DFT results

## CaB2S3O13 (P21/m)
DFT-r2SCAN results
ΔE(VB1–VB2): 0.00 eV

## NiPdO3 (C2/c)
r2SCAN+U results
antiferromagnetic transition temperature: 27 K
mean-field estimate of the ordering temperature: 72 K
Curie–Weiss temperature: -86 K
magnon band width: 21 meV
speed of the fastest magnons: 7.1 km s⁻¹
min. magnon speed: 2.5 km s⁻¹

## Na2SiO3 (Cmc21)
vdW-DF2 results
calculated minimum direct energy gap: 4.01 eV

## SrCuScS3 (C2/m)
DFT-r2SCAN results
ΔE(VB1–VB2): 0.26 eV

## BiMgO3 (Pnma)
HSE06 + spin-orbit coupling results
c-axis electrical conductivity per relaxation time σ/τ of the undoped material at 300 K: 3.6 ×10¹⁸ per Ω m s
c-axis electrical conductivity per relaxation time σ/τ of the undoped material at 600 K: 6.8 ×10¹⁸ per Ω m s
c-axis electrical conductivity per relaxation time σ/τ of the undoped material at 900 K: 11 ×10¹⁸ per Ω m s

## K2Ba2US6 (C2/m)
r2SCAN+rVV10 shifted to the HSE06 gap results
long-wavelength limit of the optical refractive index n_∞: 2.12
high-frequency dielectric constant: 4.47
n at 589 nm: 2.28
long-wavelength Δn: 0.124
birefringence at a wavelength of 589 nm: 0.180
direct absorption onset at α = 1 μm⁻¹: 2.74 eV

## amorphous B7Ca68P5Zr20
DFT-r2SCAN results
remark: a learned potential made the glass; the alloy has partly unmixed
material density: 2.28 g/cm^3

## ZrGeTe4 (Cmc21), holes
HSE06 + spin-orbit coupling results
absolute Seebeck coefficient S(T = 900 K) at doping level N = 1e+18 cm⁻³: 118 μV/K
absolute Seebeck coefficient S(T = 900 K) at doping level N = 1e+19 cm⁻³: 357 μV/K
absolute Seebeck coefficient S(T = 900 K) at doping level N = 1e+20 cm⁻³: 211 μV/K
absolute Seebeck coefficient S(T = 900 K) at doping level N = 1e+21 cm⁻³: 82 μV/K

## Sr3WO6 (Cc)
DFT-r2SCAN results
spontaneous electric polarisation (P_s): 7.6 μC/cm2
upper-bound estimate of the polarization reversal barrier E_b: 18.8 meV atom⁻¹
upper bound on the polar well depth: 1.2 meV atom⁻¹
upper bound on the ideal switching field: 111 MV/cm
excess energy of the non-polar reference phase over the polar crystal: 1.2 meV atom⁻¹

## Ca11Al14O32 (C2)
DFT-r2SCAN results
position of the strongest Raman peak: 521 cm-1
% of total integrated Raman intensity in the dominant peak: 10
scattering efficiency per unit path length and solid angle of the strongest Raman peak: 6.3 ×10⁻⁹ per cm per sr
total Raman scattering efficiency: 63 ×10⁻⁹ per cm per sr
average electronic permittivity ε_el: 2.55

## Zr2VWCo2Si4 (C222)
SevenNet-0 (machine-learned potential) results
average volume per atom: 14.9 Å^3/atom

## Ta2NbWC3 (R3m)
optB88-vdW results
remark: doubtful: it includes the strain energy of another functional's geometry
E_f: -0.48 eV atom⁻¹